Computed values

r²SCAN+rVV10 predicts that TaCu<sub>3</sub>Po<sub>2</sub>Se<sub>2</sub> in Cmm2 has an E(VB) − E(VB−1) of 0.02 eV.
r2SCAN gives Na2Rh2ZrO6 in C2/m an E(VB) − E(VB−1) of 0.11 eV.
r2SCAN gives Mg<sub>3</sub>CdO<sub>4</sub> in Pmmm an E(VB) − E(VB−1) of 0.86 eV.
r2SCAN predicts that aluminum tantalate in P2<sub>1</sub>/c has an E(VB) − E(VB−1) of 0.36 eV.
r²SCAN+rVV10 gives Li<sub>3</sub>Sm<sub>2</sub>YTe<sub>6</sub> in C2/m an E(VB) − E(VB−1) of 0.02 eV.
r2SCAN gives MgZnNI in Pnma an E(VB) − E(VB−1) of 0.00 eV.
r²SCAN+rVV10 gives C<sub>10</sub>H<sub>10</sub>O<sub>2</sub> in P-1 an E(VB) − E(VB−1) of 0.01 eV.
r²SCAN+rVV10 gives CsAuP in Cmce an E(VB) − E(VB−1) of 0.00 eV.
r2SCAN gives KAgGeF6 in P312 an E(VB) − E(VB−1) of 0.00 eV.
r2SCAN gives Li4Ba3As4 in Immm an E(VB) − E(VB−1) of 0.10 eV.
r²SCAN+rVV10 gives Ho<sub>2</sub>NBrCl<sub>2</sub> in C2/m an E(VB) − E(VB−1) of 0.45 eV.
r2SCAN predicts that PmAgCr<sub>2</sub>O<sub>8</sub> in I-4m2 has an E(VB) − E(VB−1) of 0.23 eV.
r2SCAN predicts that FrNa2Cu3P2 in R-3m has an E(VB) − E(VB−1) of 0.00 eV.
r2SCAN predicts that lithium holmium erbium selenide (Li3Ho2ErSe6) in No. 12 has an E(VB) − E(VB−1) of 0.00 eV.
r²SCAN+rVV10 gives KTlCu<sub>2</sub>Br<sub>4</sub> in I222 an E(VB) − E(VB−1) of 0.38 eV.
r2SCAN gives SrAl2As2 in P2/m an E(VB) − E(VB−1) of 0.29 eV.
r²SCAN+rVV10 gives Ca<sub>2</sub>PbCl<sub>6</sub> in P-31m an E(VB) − E(VB−1) of 0.62 eV.
r²SCAN+rVV10 predicts that K<sub>6</sub>OSe<sub>2</sub> in P-3m1 has an E(VB) − E(VB−1) of 0.00 eV.
r²SCAN+rVV10 gives C<sub>12</sub>H<sub>13</sub>N<sub>2</sub>O<sub>8</sub>V in P-1 an E(VB) − E(VB−1) of 0.00 eV.
r²SCAN+rVV10 gives cesium dimolybdate in C2/m an E(VB) − E(VB−1) of 0.20 eV.
r2SCAN predicts that KSr(BH<sub>4</sub>)<sub>3</sub> in Pna2<sub>1</sub> has an E(VB) − E(VB−1) of 0.00 eV.
r2SCAN gives LiGa(SeO4)2 in C2/m an E(VB) − E(VB−1) of 0.29 eV.
r²SCAN+rVV10 gives RbPbLaCl<sub>6</sub> in P-31c an E(VB) − E(VB−1) of 0.00 eV.
r2SCAN predicts that LaBiO<sub>2</sub>Cl<sub>2</sub> in P4mm has an E(VB) − E(VB−1) of 0.46 eV.